At the r2SCAN meta-GGA level, In3Sc7 [#71] shows a B_0 of 69 GPa.
At the r2SCAN+rVV10 level, Ti2HfSr2Cs2O8F2 [#42] shows a B_0 of 74 GPa.
At the DFT (PBEsol) level, RuNbTa2 [#225] shows a B_0 of 240 GPa.
At the r2SCAN meta-GGA level, Y6As3P2S [#12] shows a B_0 of 87 GPa.
According to r2SCAN+U, W2NiLi2O8 [#2] has a B_0 of 126 GPa.
At the r2SCAN meta-GGA level, YAl4 [Imma] shows a B_0 of 81 GPa.
According to r2SCAN meta-GGA, V3KS6 [#189] has a B_0 of 38 GPa.
According to r2SCAN meta-GGA, TaNb2Pt3 [Pmma] has a B_0 of 253 GPa.
At the r2SCAN meta-GGA level, TaHf5C4 [#12] shows a B_0 of 194 GPa.
According to r2SCAN meta-GGA, Ti2Zr2N3 [#12] has a B_0 of 220 GPa.
At the DFT (PBEsol) level, Ra2SH2 [#139] shows a B_0 of 38 GPa.
According to r2SCAN meta-GGA, SrP2TeO8 [P21/c] has a B_0 of 66 GPa.
According to r2SCAN meta-GGA, Sn3Y10As3 [#189] has a B_0 of 71 GPa.
At the DFT (PBEsol) level, Li2KAsBr6 [#148] shows a B_0 of 13 GPa.
According to r2SCAN meta-GGA, Sn6Au2Mn [#71] has a B_0 of 66 GPa.
According to r2SCAN+rVV10, SrCaTe2 [P63/mmc] has a B_0 of 38 GPa.